SrMg2BiSb [P3m1], negative charge carriers (e⁻) by r2SCAN with spin–orbit coupling (remark: The undoped crystal's own electrons and holes change the coefficient by 10 μV/K or more up to 10¹⁸ per cm³ at 900 K, and the second set's often at heavier doping and lower temperature too. Those values hang on the gap, and on giving electrons and holes the same relaxation time. r2SCAN usually makes a gap too narrow. HSE06 gives these bands a gap of 0.86 eV) → max. power factor/τ (T = 300 K) 17 ×10¹⁰ W/(m K² s), max. power factor/τ (T = 600 K) 45 ×10¹⁰ W/(m K² s), max. power factor/τ (T = 900 K) 73 ×10¹⁰ W/(m K² s)
ordered CuIn0.5Al0.5SeS [P1], negative charge carriers (e⁻) by r2SCAN with spin–orbit coupling (remark: The undoped crystal's own electrons and holes change the coefficient by 10 μV/K or more up to 10¹⁸ per cm³ at 900 K, and the second set's often at heavier doping and lower temperature too. Those values hang on the gap, and on giving electrons and holes the same relaxation time. r2SCAN usually makes a gap too narrow. HSE06 gives these bands a gap of 1.71 eV) → max. power factor/τ (T = 300 K) 1.5 ×10¹⁰ W/(m K² s), max. power factor/τ (T = 600 K) 4.2 ×10¹⁰ W/(m K² s), max. power factor/τ (T = 900 K) 7.9 ×10¹⁰ W/(m K² s)
SrTi(AsO4)2 [C2/m], holes by r2SCAN with spin–orbit coupling → max. power factor/τ (T = 300 K) 14 ×10¹⁰ W/(m K² s), max. power factor/τ (T = 600 K) 24 ×10¹⁰ W/(m K² s), max. power factor/τ (T = 900 K) 32 ×10¹⁰ W/(m K² s)
Rb2PbCr2O8 [R-3m], negative charge carriers (e⁻) by HSE06 with spin–orbit coupling → max. power factor/τ (T = 300 K) 7.8 ×10¹⁰ W/(m K² s), max. power factor/τ (T = 600 K) 15 ×10¹⁰ W/(m K² s), max. power factor/τ (T = 900 K) 21 ×10¹⁰ W/(m K² s)
Li8SnO6 [R-3], negative charge carriers (e⁻) by r2SCAN with spin–orbit coupling → max. power factor/τ (T = 300 K) 3.2 ×10¹⁰ W/(m K² s), max. power factor/τ (T = 600 K) 8.9 ×10¹⁰ W/(m K² s), max. power factor/τ (T = 900 K) 16 ×10¹⁰ W/(m K² s)
As2Te2S [P-1], negative charge carriers (e⁻) by r2SCAN with spin–orbit coupling (remark: The undoped crystal's own electrons and holes change the coefficient by 10 μV/K or more up to 10¹⁸ per cm³ at 600 K and up to 10¹⁹ at 900 K, and the second set's often at heavier doping and lower temperature too. Those values hang on the gap, and on giving electrons and holes the same relaxation time. r2SCAN usually makes a gap too narrow. HSE06 gives these bands a gap of 0.74 eV) → maximum power factor divided by relaxation time at 300 K with a Seebeck coefficient magnitude of at least 100 μV/K 12 ×10¹⁰ W/(m K² s)
IrGa3 [P42/mnm], holes by r2SCAN with spin–orbit coupling (remark: The undoped crystal's own electrons and holes change the coefficient by 10 μV/K or more up to 10²⁰ per cm³ at 300 K, up to 10²⁰ at 600 K and up to 10²¹ at 900 K, and the second set's often at heavier doping and lower temperature too. Those values, of which some even have their sign reversed, hang on the gap, and on giving electrons and holes the same relaxation time. HSE06 gives these bands no gap) → max. power factor/τ (T = 300 K) 22 ×10¹⁰ W/(m K² s), max. power factor/τ (T = 600 K) 37 ×10¹⁰ W/(m K² s), max. power factor/τ (T = 900 K) 33 ×10¹⁰ W/(m K² s)
PbSb2O6-type CaSb2O6, holes by r2SCAN with spin–orbit coupling → max. power factor/τ (T = 300 K) 18 ×10¹⁰ W/(m K² s), max. power factor/τ (T = 600 K) 27 ×10¹⁰ W/(m K² s), max. power factor/τ (T = 900 K) 29 ×10¹⁰ W/(m K² s)
ordered CdGe0.5Si0.5As2 [I-4], holes by HSE06 with spin–orbit coupling → maximum power factor divided by relaxation time at 300 K with a Seebeck coefficient magnitude of at least 100 μV/K 5.7 ×10¹⁰ W/(m K² s), maximum power factor divided by relaxation time at 600 K with a Seebeck coefficient magnitude of at least 100 μV/K 28 ×10¹⁰ W/(m K² s)
CaTe2 [I4/mcm], electrons by r2SCAN with spin–orbit coupling (remark: The undoped crystal's own electrons and holes change the coefficient by 10 μV/K or more up to 10¹⁸ per cm³ at 300 K, up to 10¹⁹ at 600 K and up to 10²⁰ at 900 K, and the second set's often at heavier doping and lower temperature too. Those values hang on the gap, and on giving electrons and holes the same relaxation time. r2SCAN usually makes a gap too narrow. HSE06 gives these bands a gap of 0.58 eV) → max. power factor/τ (T = 300 K) 68 ×10¹⁰ W/(m K² s), max. power factor/τ (T = 600 K) 150 ×10¹⁰ W/(m K² s), max. power factor/τ (T = 900 K) 190 ×10¹⁰ W/(m K² s)
NdNbO4 [C2/c], electrons by HSE → max. power factor/τ (T = 300 K) 15 ×10¹⁰ W/(m K² s), max. power factor/τ (T = 600 K) 36 ×10¹⁰ W/(m K² s), max. power factor/τ (T = 900 K) 47 ×10¹⁰ W/(m K² s)
BaGaNbO5 [C2/c], holes by HSE06 with spin–orbit coupling → max. power factor/τ (T = 300 K) 12 ×10¹⁰ W/(m K² s), max. power factor/τ (T = 600 K) 19 ×10¹⁰ W/(m K² s), max. power factor/τ (T = 900 K) 23 ×10¹⁰ W/(m K² s)
3R-MoS2 [R3m], holes by HSE06 with spin–orbit coupling → maximum power factor divided by relaxation time at 900 K with a Seebeck coefficient magnitude of at least 100 μV/K 19 ×10¹⁰ W/(m K² s)
rocksalt CsI, negative charge carriers (e⁻) by HSE06 with spin–orbit coupling → max. power factor/τ (T = 300 K) 6.8 ×10¹⁰ W/(m K² s), max. power factor/τ (T = 600 K) 25 ×10¹⁰ W/(m K² s), max. power factor/τ (T = 900 K) 51 ×10¹⁰ W/(m K² s)
ordered CuGaTe0.5Se1.5 [C2], holes by HSE06 with spin–orbit coupling → maximum power factor divided by relaxation time at 300 K with a Seebeck coefficient magnitude of at least 100 μV/K 6.2 ×10¹⁰ W/(m K² s), maximum power factor divided by relaxation time at 600 K with a Seebeck coefficient magnitude of at least 100 μV/K 26 ×10¹⁰ W/(m K² s)
rhombohedral B4C, holes by HSE06 with spin–orbit coupling → max. power factor/τ (T = 300 K) 35 ×10¹⁰ W/(m K² s), max. power factor/τ (T = 600 K) 66 ×10¹⁰ W/(m K² s), max. power factor/τ (T = 900 K) 95 ×10¹⁰ W/(m K² s)
La11Y5O24 [C2], negative charge carriers (e⁻) by r2SCAN with spin–orbit coupling → max. power factor/τ (T = 300 K) 3.2 ×10¹⁰ W/(m K² s), max. power factor/τ (T = 600 K) 8.4 ×10¹⁰ W/(m K² s), max. power factor/τ (T = 900 K) 14 ×10¹⁰ W/(m K² s)
BN [P-6m2], holes by r2SCAN with spin–orbit coupling → max. power factor/τ (T = 300 K) 26 ×10¹⁰ W/(m K² s), max. power factor/τ (T = 600 K) 57 ×10¹⁰ W/(m K² s), max. power factor/τ (T = 900 K) 89 ×10¹⁰ W/(m K² s)
Ba3Sc2MoO9 [P-3m1], holes by r2SCAN with spin–orbit coupling → max. power factor/τ (T = 300 K) 27 ×10¹⁰ W/(m K² s), max. power factor/τ (T = 600 K) 46 ×10¹⁰ W/(m K² s), max. power factor/τ (T = 900 K) 54 ×10¹⁰ W/(m K² s)
Ba2Ti7O16 [R-3], holes by HSE06 with spin–orbit coupling → max. power factor/τ (T = 300 K) 26 ×10¹⁰ W/(m K² s), max. power factor/τ (T = 600 K) 31 ×10¹⁰ W/(m K² s), max. power factor/τ (T = 900 K) 32 ×10¹⁰ W/(m K² s)
CdSnAsP [R3m], holes by r2SCAN with spin–orbit coupling (remark: The undoped crystal's own electrons and holes change the coefficient by 10 μV/K or more up to 10²⁰ per cm³ at 300 K, up to 10²⁰ at 600 K and up to 10²⁰ at 900 K, and the second set's often at heavier doping and lower temperature too. Those values, of which some even have their sign reversed, hang on the overlap, and on giving electrons and holes the same relaxation time. r2SCAN can close a real gap. HSE06 gives these bands a gap of 0.05 eV) → maximum power factor divided by relaxation time at 600 K with a Seebeck coefficient magnitude of at least 100 μV/K 21 ×10¹⁰ W/(m K² s), maximum power factor divided by relaxation time at 900 K with a Seebeck coefficient magnitude of at least 100 μV/K 33 ×10¹⁰ W/(m K² s)
MgZrN2 [I41/amd], negative charge carriers (e⁻) by HSE06 with spin–orbit coupling → max. power factor/τ (T = 300 K) 3.4 ×10¹⁰ W/(m K² s), max. power factor/τ (T = 600 K) 9.4 ×10¹⁰ W/(m K² s), max. power factor/τ (T = 900 K) 17 ×10¹⁰ W/(m K² s)
LaScS3 [Pnma], holes by r2SCAN with spin–orbit coupling → max. power factor/τ (T = 300 K) 5.9 ×10¹⁰ W/(m K² s), max. power factor/τ (T = 600 K) 18 ×10¹⁰ W/(m K² s), max. power factor/τ (T = 900 K) 28 ×10¹⁰ W/(m K² s)
Pd2As [Cmc21], holes by HSE06 with spin–orbit coupling → max. power factor/τ (T = 600 K) 0.017 ×10¹⁰ W/(m K² s), max. power factor/τ (T = 900 K) 0.80 ×10¹⁰ W/(m K² s)